1. CoPTe (Pca2_1), (100) face, 11.6 Å thin film: SevenNet-0 (machine-learned potential) surface energy 0.4 J/m2
2. C2Te2F6 (P2_1/c), (001) face: r2SCAN+D4 surface energy 0.1 J/m2
3. SrRuO3 (C2221), (110) surface, ending in Sr over O: r2SCAN meta-GGA surface energy 0.9 J/m2
4. Bi3B4Br5 (R3), (10-11) face: r2SCAN+rVV10 (remark: may be polar) surface energy 0.4 J/m2
5. sodium orthoborate (Na3BO3) (P2_1/c), (010) face: r2SCAN meta-GGA surface energy 0.6 J/m2
6. AlSI (Pca21), (010) surface: r2SCAN meta-GGA surface energy 0.0 J/m2
7. Sc2IrGa8 (P4/mmm), (113) face: r2SCAN meta-GGA surface energy 1.1 J/m2
8. PdTi3O7 (P21/m), (001) surface: r2SCAN meta-GGA surface energy 0.5 J/m2
9. Ta6C3N (R3), (01-12) face: r2SCAN+rVV10 surface energy 3.0 J/m2
10. Sr3AlSb3 (Cmce), (001) face: r2SCAN+rVV10 surface energy 0.5 J/m2
11. Bi2Sn3Se3 (Pm-3m), (211) face: r2SCAN+rVV10 (remark: perhaps lowered by a distortion) surface energy 0.3 J/m2
12. T2-MgAl2C2 (P-3m1), (10-11) surface, ending in Al over C: r2SCAN meta-GGA surface energy 1.6 J/m2
13. double perovskite strontium aluminum tantalate, (311) face, terminated by a half-occupied layer of Ta over SrO3: r2SCAN meta-GGA surface energy 1.5 J/m2
14. Sc3TaN4 (Cmmm), (010) face: r2SCAN meta-GGA surface energy 1.5 J/m2
15. Pt4Pd3 (Immm), (010) face, 7.8 Å thin film: EAM (force field) surface energy 2.0 J/m2
16. Ti4CrAlN2 (P-6m2), (11-20) surface, 4.4 Å film: DFT (PBEsol) surface energy 2.4 J/m2
17. MnCoB2 (Pmc2_1), (112) face: r2SCAN meta-GGA surface energy 2.2 J/m2
18. PbAl2S4 (Cccm), (010) surface: r2SCAN+rVV10 surface energy 0.3 J/m2
19. InSb3O6 (I-42m), (101) surface: r2SCAN+rVV10 (remark: perhaps lowered by a distortion) surface energy 0.7 J/m2
20. SrZnRhSn2 (P4/nmm), (100) face, 9.1 Å thin film: WC (remark: doubtful: it includes the strain energy of another functional's geometry) surface energy 1.0 J/m2
21. YCu4Al (Cmmm), (110) face: r2SCAN meta-GGA surface energy 1.6 J/m2
22. CoPd5 (Cmmm), (010) face, terminated by 2 Pd over CoPd: r2SCAN meta-GGA surface energy 1.6 J/m2
23. HfBe2 (P6/mmm), (0001) face: r2SCAN meta-GGA surface energy 2.5 J/m2
24. Ba4Mo3O10 (I4/mmm), (001) surface, ending in O over Ba: r2SCAN meta-GGA surface energy 0.5 J/m2